Computed values

Compound & Symmetry & Theory & Cell volume (Z = 2) [Å³] \\
\hline
BaMgO2 & P4/nmm & AM05 & 119.8 \\